First-principles data

BaCrO<sub>10</sub>Si<sub>4</sub> in P4/ncc by r2SCAN+U → volume of the unit cell (Z = 4) 922.2 Å³, volume per atom 14.41 Å³